Within WC, CaPdAuAg in I-4m2 is found to have a DOS within ~0.2 eV of EF of 0.264 states/eV per atom and an average electron speed at the Fermi level of 8.689 10⁵ m/s.
Mg₅Pd₄Ga in P4/mmm, #123 was studied in r²SCAN, where its Vzz at the Ga nucleus equals -0.72 ×10²¹ V/m², its η of the EFG at Ga equals 0.00, its Ga quadrupolar coupling magnitude equals 2.96 MHz and its maximum gallium nuclear quadrupole resonance (NQR) frequency equals 1.48 MHz.
Ca₂Cr(PO₄)₂·2H₂O in P-1, #2 was studied in r2SCAN+U, where its formation energy equals -2.36 eV/atom.
RhPt₄Al₅ in P4/m, #83 was studied in HSE12s+SOC (remark: doubtful), where its DOS within ~0.2 eV of EF equals 0.237 states/eV per atom.
FeNi₈Si₂ in Immm, #71 was studied in r²SCAN, where its mean net atomic charge of Fe from Bader analysis equals 0.51 e, its mean net atomic charge of Ni from Bader analysis equals -0.19 e and its mean net atomic charge of Si from Bader analysis equals 0.50 e.
Within vdW-DF, TlBiCl6 in P312 (on the lattice of InBiCl6) is found to have a wavenumber of the lowest-lying optical phonon at the Brillouin zone centre (negative if imaginary) of 23.09 cm-1.
a-Al-La-Sc-O (cation ratio Al:La:Sc = 62:31:7) was studied in r2SCAN+rVV10 (remark: a learned potential made the glass), where its specific heat capacity in the harmonic approximation at 500 K equals 0.623 kJ/(kg K) and its specific heat capacity in the harmonic approximation at 600 K equals 0.649 kJ/(kg K).
Within PBEsol, Ba2SrCaTe4 in P2/m is found to have a formation energy of -1.73 eV/atom.
BaAl2S4 in Cccm was studied in r2SCAN+rVV10, where its rigidity modulus equals 22.0 GPa, its Young's modulus equals 55.5 GPa, its lateral contraction ratio ν equals 0.26, its mass per unit volume equals 3.00 g/cc, its hydrostatic bulk modulus equals 37.5 GPa and its universal elastic anisotropy (AU) equals 0.58.
TaNi₂ (112) on an Au (100) substrate, fit 3 was studied in r2SCAN+rVV10, where its work of separation W_sep equals 3.62 J/m^2, its smallest cross-interface atomic separation equals 2.56 angstrom and its work function of the film minus that of the substrate equals -1.24 eV.
P vacancy in B6P in R-3m was studied in r2SCAN with HSE06 band edges, where its ZPL of the conduction-band-to-defect transition (initial charge state 0) equals 1.86 eV, its reorganization energy for electron capture by the q = 0 defect equals 1.21 eV, its peak photon energy emitted if electron capture by the 0 charge state is radiative equals 0.65 eV and its 300 K emission peak width (FWHM) for capture of a CBM electron by the 0 charge state equals 0.61 eV.
the Sb (0001)/SiC (110) (zinc blende structure) interface was studied in r2SCAN+rVV10, where its interfacial distance equals 1.80 angstrom.